| Formula | Space group | Functional | Remark | Result |
|---|---|---|---|---|
| c-boron arsenide | - | LDA | - | unit cell volume 107.0 Å³; number of atoms in the cell 8; volume per atom 13.38 Å³ |
| tetragonal Zr$_{2}$CoGa$_{8}$ | #123 | r2SCAN | - | volume of the unit cell 179.1 Å³; number of formula units Z 1; volume per atom 16.28 Å³ |
| orthorhombic Fe$_{3}$Al$_{2}$Si$_{4}$ | #63 | optB86b-vdW | - | volume of the conventional unit cell 445.7 Å³; number of atoms in the cell 36 |
| tetragonal TaNi$_{12}$CuZn$_{2}$ | #139 | r2SCAN | - | conventional cell volume (Z = 2) 357.4 Å³; volume per atom 11.17 Å³ |
| orthorhombic NbV$_{2}$C | #63 | PBEsol | - | cell volume 185.5 Å³; number of formula units Z 4 |
| tetragonal K$_{2}$TlAc$_{3}$Se$_{6}$ | #141 | r2SCAN+rVV10 | - | conventional cell volume (48 atoms) 1583 Å³; volume per atom 32.98 Å³ |
| tetragonal GeN$_{2}$ | #119 | r2SCAN | - | volume of the conventional unit cell (Z = 2) 66.72 Å³ |
| monoclinic YAgTe$_{2}$ | #10 | r2SCAN | - | unit cell volume 253.1 Å³; number of atoms in the cell 8; volume per atom 31.63 Å³ |
| Zr5Ir3 | P63/mcm | r2SCAN | - | unit cell volume 309.0 Å³; number of atoms in the cell 16; volume per atom 19.31 Å³ |
| spinel Co$_{2}$AlO$_{4}$ | - | PBEsol | - | volume of the unit cell (Z = 8) 540.4 Å³ |
| SnS2 | I-42d | r2SCAN+rVV10 | - | conventional cell volume (12 atoms) 324.2 Å³; volume per atom 27.02 Å³ |
| hexagonal Fe$_{6}$BGe$_{2}$ | #189 | HISS | doubtful: the cell isn't fully relaxed | volume of the unit cell 112.7 Å³; number of atoms in the cell 9 |
| Cu6AgGa6 | Immm | r2SCAN | - | cell volume V (Z = 2) 364.8 Å³; volume per atom 14.03 Å³ |
| rhombohedral ordered W$_{0.5}$Mo$_{0.5}$TiC$_{2}$ | #160 | PBEsol | - | unit cell volume (hexagonal axes, 24 atoms) 240.6 Å³; volume per atom 10.02 Å³ |
| tetragonal AgAlSnS$_{4}$ | #82 | HSE06 | - | volume of the conventional unit cell (Z = 2) 341.2 Å³ |
| Hf3MoAl2N2 | P3m1 | MACE-MPA-0 (machine-learned potential) | - | cell volume 119.8 Å³; number of formula units Z 1; volume per atom 14.97 Å³ |